Calculated properties

crystal, symmetry, case, method, remark, result
LiGd4AuO8, Cmmm, -, r²SCAN shifted to the HSE06 gap, -, refractive index at 589 nm (along a) 2.20; refractive index at 589 nm (along b) 2.02; refractive index at 589 nm (along c) 2.20
CdSiN2, I-42d, -, HSE06, -, computed smallest direct gap 3.512 eV
TiAu2Sn, P4/mmm, -, LDA, -, density of states within about 0.2 eV of the Fermi level 0.665 states/eV per atom; mean Fermi velocity 3.911 10⁵ m/s
HfTi4N4, I4/m, interstitial O, r2SCAN, with one N atom pushed out of its site, volume that one added O atom takes up 1.1 Å³
Ac2SI2, R-3m, -, r²SCAN+rVV10, -, interband ε2 (0.5 eV) 42; interband ε2 (0.75 eV) 36; interband ε2 (1 eV) 9.3; interband ε2 (1.25 eV) 3.9; interband ε2 (1.5 eV) 2.4; interband ε2 (2 eV) 3.1
CaBi2Cu2O4Te2, I4/mmm, -, r²SCAN+rVV10, -, states at the Fermi level per eV per atom of its element (Te 5p) 0.55
Ga2GeO5, Cmcm, "Fe on Ga's site, in the growth that favours it most", r²SCAN with HSE06 band edges, further charges may be stable, formation energy with Fermi level at valence band top (charge +2) -2.69 eV; formation energy with Fermi level at valence band top (charge +1) -1.50 eV; formation energy with Fermi level at valence band top (charge -1) 4.21 eV
BaAu2Zn2, I4/mmm, -, r2SCAN, -, resistivity times mean free path along worst axis 23.5 ×10⁻¹⁶ Ω m²